According to r2SCAN shifted to the HSE06 gap, Sr2CdIrO6 (C2/m) has a computed absorption onset relative to the band gap of 0.14 eV, a direct absorption edge (α = 10 μm⁻¹) of 2.40 eV, a direct-transition absorption coefficient α(589 nm) of 0.00 per μm and an ideal solar cell efficiency η (thickness L = 0.5 μm, direct absorption) of 18.3 %.
At the r2SCAN+U shifted to the HSE06 gap level, CeTiV₂O₆ (#1) shows a computed absorption onset relative to the band gap of 0.03 eV, a direct absorption edge (α = 10 μm⁻¹) of 2.53 eV, a direct-transition absorption coefficient α(589 nm) of 4.3 per μm and an ideal solar cell efficiency η (thickness L = 0.5 μm, direct absorption) of 14.6 %.
According to r2SCAN shifted to the HSE06 gap + SOC, Pb₂HfS₄ (#55) has a computed absorption onset relative to the band gap of 0.18 eV, a direct absorption edge (α = 10 μm⁻¹) of 2.42 eV, a direct-transition absorption coefficient α(589 nm) of 6.1 per μm and an ideal solar cell efficiency η (thickness L = 0.5 μm, direct absorption) of 26.2 %.
According to r2SCAN+U+rVV10 shifted to the HSE06 gap, VBr2Cl (Cmcm) has a computed absorption onset relative to the band gap of 0.21 eV, a direct absorption edge (α = 10 μm⁻¹) of 3.32 eV, a direct-transition absorption coefficient α(589 nm) of 0.00 per μm and an ideal solar cell efficiency η (thickness L = 0.5 μm, direct absorption) of 5.9 %.
At the r2SCAN+rVV10 shifted to the HSE06 gap level, YVSe₄ (#2) shows a computed absorption onset relative to the band gap of 0.19 eV, a direct absorption edge (α = 10 μm⁻¹) of 2.27 eV, a direct-transition absorption coefficient α(589 nm) of 2.7 per μm and an ideal solar cell efficiency η (thickness L = 0.5 μm, direct absorption) of 20.9 %.
According to r2SCAN+rVV10 shifted to the HSE06 gap, Al₂Te₅ (#36) has a computed absorption onset relative to the band gap of 0.20 eV, a direct absorption edge (α = 10 μm⁻¹) of 1.85 eV and an ideal solar cell efficiency η (thickness L = 0.5 μm, direct absorption) of 24.1 %.
At the r2SCAN shifted to the HSE06 gap level, CaAgAs (#186) shows a computed absorption onset relative to the band gap of 0.04 eV, a direct absorption edge (α = 10 μm⁻¹) of 2.01 eV, a direct-transition absorption coefficient α(589 nm) of 13 per μm and an ideal solar cell efficiency η (thickness L = 0.5 μm, direct absorption) of 14.8 %.
According to r2SCAN+rVV10 shifted to the HSE06 gap, PbGa₂Br₄ (#65) has a computed absorption onset relative to the band gap of 0.17 eV, a direct absorption edge (α = 10 μm⁻¹) of 3.24 eV, a direct-transition absorption coefficient α(589 nm) of 1.5 per μm and an ideal solar cell efficiency η (thickness L = 0.5 μm, direct absorption) of 20.0 %.